First-principles data

[r2SCAN+rVV10] Bi3Pd2 (space group #167): plasma frequency ω_p = 4.44 eV, root-mean-square Fermi velocity = 6.23 ×10⁵ m/s, ρ_0 × λ = 16.5 ×10⁻¹⁶ Ω m², ω_p,min = 4.34 eV, ħω_p (max) = 4.63 eV, ρ × λ (best axis) = 15.7 ×10⁻¹⁶ Ω m²
[LAK] MoTa4Zr (space group #38): theoretical E_g = 0.00 eV
[r2SCAN+U] B2CoO16S4 (space group #14): electron DOS mass m_de = 22 m₀, effective conduction band density of states (300 K) = 2.5e+21 per cm³, gap to the next-higher conduction band in the same spin channel = 0.93 eV, m_h* = 35 m₀, m*_DOS,h = 12 m₀, 300 K effective density of valence-band states N_V = 1.1e+21 per cm³
[DFT-r2SCAN] ordered FeSe0.5S1.5 (space group #6), at T = 300 K: cubic anharmonicity of the forces at classical thermal amplitudes as a percentage of the harmonic term = 10, percentage contribution of four-phonon processes to the scattering of heat-carrying phonons = 5, coherences' conductivity κ_C as a percentage of total lattice thermal conductivity = 0.00
[r2SCAN+rVV10] N4Sc2SeSi2 (space group #31): average volume per atom = 13.2 A^3/atom
[r2SCAN+U] MnO4Ta (space group #13), (11-1)-oriented surface, O-terminated, with O, O and MnTa beneath: half the trace of the surface stress tensor (tensile positive) = 3.2 N/m
[DFT-PBEsol] As2B5P2Sb (space group #160): static ε_r = 10.3
[DFT-r2SCAN] Hf3NZn (space group #63): average interband ε₂ between 800 and 2500 nm = 19
[r2SCAN with HSE06 band edges] devitrite (Ca3Na2O16Si6), N_O center, Wyckoff position 2i (0.28, 0.02, 0.54): unpaired electron number in the q = 0 state = 1, unpaired electron number in the q = -1 state = 0.00
[DFT-r2SCAN] Hf2NPtTi (space group #123): enthalpy of formation = -1.28 eV per atom
[DFT-r2SCAN] Mg4PdY5 (space group #123): plasma frequency ω_p = 3.17 eV, root-mean-square Fermi velocity = 3.78 ×10⁵ m/s, ρ_0 × λ = 19.8 ×10⁻¹⁶ Ω m², ω_p,min = 2.97 eV, ħω_p (max) = 3.26 eV, ρ × λ (best axis) = 18.9 ×10⁻¹⁶ Ω m²
[optB88-vdW] Ta7Mo (space group R-3m): average volume per atom = 17.8 A^3/atom
[r2SCAN+SOC] PtRhTiZn (space group #119), (100)-oriented surface, 6.0-Å-thick slab: density of states within about 0.2 eV of the Fermi energy = 0.764 states/eV per atom
[PBEsol+DMFT] HfTi2Zn (space group P4/mmm): largest persistent d-electron local moment in the paramagnet = 0.218 μ_B, largest instantaneous d-shell magnetic moment = 1.692 μ_B, m*/m_band = 1.186
[DFT-r2SCAN] InNiZn2 (space group #63): worst-axis resistivity scaling figure of merit ρ_0 × λ = 18.6 ×10⁻¹⁶ Ω m²
[DFT-r2SCAN] elpasolite Cs2F6InNa, (111)-oriented surface, terminated by half a layer of Na, with CsF3 beneath, from the bulk band edges: valence band maximum below the vacuum level = 7.04 eV